DFT results

Cd3Te2Se [P3m1, no. 156]
functional: r2SCAN+rVV10
formation energy: -0.6 eV per atom